Pt3Ag2 (P-3m1)
functional: r2SCAN meta-GGA
states at the Fermi level per eV per atom of its element (Pt 5d): 0.91
states at the Fermi level per eV per atom of its element (Ag 4d): 0.091